Task: estimate the rVV10 result for a sheet of Sb2STe2 [Pm, #6] (1-layer).
Answer: cleaving energy 0.41 J/m²

Task: estimate the r2SCAN shifted to the HSE06 gap result for Na2LuF6 [P1, #1].
Answer: RI at 589 nm (38° from the c axis) 1.51, n (λ = 589 nm, E at 47° to b) 1.54 and 589 nm refractive index along an indicatrix axis inclined at 46° to a 2.76

Task: estimate the r2SCAN result for ZrRuTe [F-43m].
Answer: G-modulus 66.7 GPa, modulus of elasticity 174 GPa, ν 0.31, volumetric mass density 8.53 g/cm^3, bulk modulus −V(∂P/∂V) 151 GPa and universal anisotropy index A^U 0.02

Q: What does r2SCAN give for the (10-11) surface of LaCrGe3 [P63/mmc] (ending in Ge over La)?
A: The WF is 3.49 eV.

Task: estimate the PBEsol+DMFT at 600 K with a fixed double counting result for Tm3Fe4Ge4 [Immm, #71] (remark: 4f levels left out).
Answer: percentage of magnetic-ion-derived states at the poorer edge of the DMFT gap Eg, reported as 0 if Eg is zero or set by a wide band 0.00 %

Q: What does r2SCAN+rVV10 give for FeRuP3 [Pmn21, #31]?
A: The magnetic moment is 0.00 Bohr magnetons per atom.

Task: estimate the PET-OMat-S (machine-learned potential) result for Ni3AlSn2 [P4/mmm] (at 2.5 GPa).
Answer: volume per atom 14.5 Å³ per atom

Task: estimate the r2SCAN+rVV10 result for TlAgScCl6 [C2, #5].
Answer: electron effective mass at 8° from the normal to the bc plane 5.7 m₀, electron m* (∥ b) 20 m₀ and effective mass of electrons at an angle of 8° to the crystallographic c axis 27 m₀

Q: What does r2SCAN give for Y3Ir2Ge4 [C2/m, #12]?
A: The worst-axis ρ0λ is 38.8 ×10⁻¹⁶ Ω m².

Q: What does PBEsol give for SbAs5 [Cm, #8]?
A: The mean separation ⟨d⟩ between arsenic and its 2 closest neighbors is 2.564 angstrom.

Q: What does r2SCAN give for Zr2Zn2Ga [C2/m, #12]?
A: The zz component of the Ga electric-field-gradient tensor in its principal axis system is 5.03 ×10²¹ V/m², the electric field gradient asymmetry η at the gallium nucleus is 0.34, the absolute value of the nuclear quadrupole coupling constant of gallium is 20.8 MHz and the highest pure quadrupole resonance frequency of gallium is 10.6 MHz.

Q: What does r2SCAN+rVV10 give for Ba2Ag2HfSe5 [C2/m, #12]?
A: The mean force-constant self-term for Ag is 46 N/m, the mean force-constant self-term for Ba is 76 N/m, the mean force-constant self-term for Hf is 117 N/m and the mean force-constant self-term for Se is 93 N/m.

Task: estimate the TASK result for ordered In0.2Ga0.4Al0.4As [I-4m2, #119].
Answer: electron effective mass 0.12 m₀

Task: estimate the r2SCAN result for WMo2 [P-3m1, #164].
Answer: NN Mo–Mo separation 2.73 angstrom and NN W–W separation 2.73 angstrom

Q: What does r2SCAN give for TiSn7O16 [Immm, #71]?
A: The elastic constant C44 is 99.1 GPa, the elastic constant C55 is 105 GPa and the elastic constant C66 is 40.4 GPa.

Q: What does r2SCAN+rVV10 give for Rb2Na2BaBi2 [R-3m, #166]?
A: The electron effective mass is 0.11 m₀.

Task: estimate the BEEF-vdW result for a neutral Fe vacancy (site 3 of 3) in Fe5Pt2Ni [Pbam, #55] (32 atoms per supercell).
Answer: density of electronic states g(E) within roughly 0.4 eV on either side of the Fermi level 0.918 states/eV per atom, spin polarisation in the vicinity of the Fermi level -54.78 %, net μ_spin per cell 58.44 μB and largest on-site spin moment 2.905 μB

Task: estimate the r2SCAN result for LiNpBe2H8 [P-3m1].
Answer: distance to the convex hull 12 meV per atom, cohesive energy per atom 3.02 eV per atom, volumetric mass density 3.88 g/cm^3 and formation enthalpy with spin-orbit coupling -0.318 eV per atom

Task: estimate the r2SCAN result for ScAu2Al2 [I4/mmm].
Answer: free-carrier plasma frequency 5.76 eV, √⟨v_F²⟩ 6.41 ×10⁵ m/s, ρ·λ 10.4 ×10⁻¹⁶ Ω m², smallest principal plasma frequency 4.66 eV, largest intraband plasma frequency 6.24 eV and ρ0λ along the best axis 9.10 ×10⁻¹⁶ Ω m²

Task: estimate the r2SCAN result for Ra2CaMoO6 [Fm-3m, #225].
Answer: incompressibility 119 GPa

Q: What does PBEsol+DMFT give for MoN2 [P63/mmc] (at 10 GPa)?
A: The max. long-lived d moment (PM state) is 0.046 μB and the largest instantaneous d-electron local moment is 1.659 μB.

Q: What does HSE06 with spin–orbit coupling give for spinel CuInSnS4 [Imma, #74]?
A: The intrinsic electrical conductivity in the a direction divided by the relaxation time at 900 K is 0.0047 ×10¹⁸ per Ω m s, the ratio of b-axis electrical conductivity to relaxation time at 900 K without doping is 0.0051 ×10¹⁸ per Ω m s and the intrinsic c-axis conductivity normalised by the relaxation time τ at 900 K is 0.0053 ×10¹⁸ per Ω m s.

Task: estimate the r2SCAN with HSE06's shift result for amorphous 61B2O3-39Al2O3 (mol%) (remark: a learned potential made the glass).
Answer: computed Tauc bandgap Eg 6.885 eV and n (λ = 633 nm) 1.539

Task: estimate the r2SCAN+rVV10 result for Rb2KH3 [Immm, #71].
Answer: rms vibrational amplitude of rubidium along a single axis at T = 0 K 0.058 angstrom, rms vibrational amplitude of potassium along a single axis at T = 0 K 0.070 angstrom and rms vibrational amplitude of hydrogen along a single axis at T = 0 K 0.173 angstrom

Task: estimate the SevenNet-0 (machine-learned potential) result for Ba2AlTaO6 [Fm-3m, #225].
Answer: softest optical mode frequency at q = 0 (negative if unstable) 125.8 cm^-1

Q: What does r2SCAN+rVV10 with HSE06 band edges give for a film of Si3N4(0001) (P63/m) on BeSe(111)A (F-43m)?
A: The valence band offset (Si3N4 relative to BeSe) is 0.164 eV and the conduction band offset (Si3N4 relative to BeSe) is 2.62 eV.

Q: What does r2SCAN+rVV10 give for ordered Mg0.5Cd0.5Te0.5Se0.5 [R3m, #160]?
A: The G-modulus is 15 GPa and the modulus of elasticity is 40 GPa.

Q: What does r2SCAN give for Zr5Ge3Si [P63/mcm]?
A: The per-atom electron population of the occupied Si(3p) states is 2.8 and the band center ε_3p − EF of occupied Si states is -3.04 eV.

When ZrO2 (phase not stated) is measured, the electronic permittivity is 4.84.
Task: estimate the r2SCAN result for baddeleyite (ZrO2).
Answer: wavenumber of the most intense Raman band 467 cm^-1, percentage contribution of the strongest mode to the total integrated Raman intensity 17, absolute Raman scattering efficiency of the strongest line 150 ×10⁻⁹ per cm per sr, combined scattering efficiency of all Raman-active modes 890 ×10⁻⁹ per cm per sr and average high-frequency dielectric constant ε∞ 4.85

Q: What does r2SCAN+rVV10 give for MgSnSb2 [I41/amd]?
A: The formation energy per atom is -0.09 eV per atom.

Task: estimate the HSE06 result for TaAu [P4/mmm, #123].
Answer: formation energy per atom -0.02 eV per atom

Q: What does r2SCAN+rVV10 give for the (10-1) surface of MnSn5Se6 [C2/m] (ending in Se over MnSn5Se4)?
A: The isotropic part of the surface stress tensor (positive for tension) is 0.0 N/m.